crystal, space group, method, result
sodium beryllium silicide (Na8Be6Si41), Pmm2, r2SCAN meta-GGA, cell volume 1053 Å³; number of atoms in the cell 55
Ti3B2C2, R-3m, r²SCAN+rVV10, cell volume (hexagonal axes) 198.0 Å³; number of formula units Z 3
indium scandium oxide (InScO3), P63/mmc, DFT (PBE), cell volume (Z = 2) 131.8 Å³
Ti2FeIr intermetallic, P4/mmm, r2SCAN meta-GGA, cell volume 56.30 Å³; number of formula units Z 1; volume per atom 14.07 Å³
Nb2Cr3Mo4 intermetallic, P-3m1, r2SCAN meta-GGA, cell volume (9 atoms) 132.5 Å³; volume per atom 14.72 Å³
MgBe2AlN3, P63mc, r2SCAN meta-GGA, cell volume 117.7 Å³; number of formula units Z 2
Nb3Mn8Zn intermetallic, P3m1, HISS, cell volume (Z = 1) 148.1 Å³; volume per atom 12.35 Å³
potassium antimonide (K11Sb4), Pm-3m, r2SCAN meta-GGA, cell volume (15 atoms) 600.9 Å³; volume per atom 40.06 Å³
indium zinc hydride (InZnH3), Pm-3m, PET-OMat-S (machine-learned potential), cell volume (5 atoms) 58.31 Å³
RuPtAgGa intermetallic, F-43m, PET-OMAD-S (machine-learned potential), cell volume 234.0 Å³; number of formula units Z 4
Mg2CdZn3O6, P3m1, DFT (PBEsol), cell volume (Z = 1) 121.2 Å³
ZrFeRh2 intermetallic, Fm-3m, r2SCAN meta-GGA, cell volume 246.9 Å³; number of atoms in the cell 16
BeHg3S4, P-43m, vdW-DF2, cell volume 201.1 Å³; number of atoms in the cell 8; volume per atom 25.14 Å³
HfSiGe2, P3m1, PET-OMat-S (machine-learned potential), cell volume 100.2 Å³; number of formula units Z 1; volume per atom 25.05 Å³
Fr2Rb2OBr2, P-62m, r²SCAN+rVV10, cell volume 802.2 Å³; number of formula units Z 3
indium vanadium copper oxide (InV4Cu3O12), Im-3, PET-OMat-S (machine-learned potential), cell volume 407.0 Å³; number of atoms in the cell 40; volume per atom 10.17 Å³
YAgAuIn, I-4m2, HSE06 hybrid DFT, cell volume 168.4 Å³; number of atoms in the cell 8; volume per atom 21.04 Å³
orthorhombic ruthenium diboride, -, r²SCAN+D3(BJ)+SOC, cell volume (Z = 2) 53.22 Å³; volume per atom 8.870 Å³
Fe5Ir, P4/mmm, DFT (PBEsol), cell volume 68.99 Å³; number of formula units Z 1; volume per atom 11.50 Å³
LiEuPSe4, Ama2, vdW-DF-cx, cell volume (Z = 4) 684.6 Å³
Hf2MoAg, P4/mmm, r2SCAN meta-GGA, cell volume 75.80 Å³; number of atoms in the cell 4
Ga3AlPAs3, Pmm2, DFT (PBEsol), cell volume 176.4 Å³; number of atoms in the cell 8
Tl2InN3O6, C2, rSCAN, cell volume (Z = 2) 384.6 Å³
Na2GeS3, Cmc21, r2SCAN meta-GGA, cell volume (24 atoms) 599.0 Å³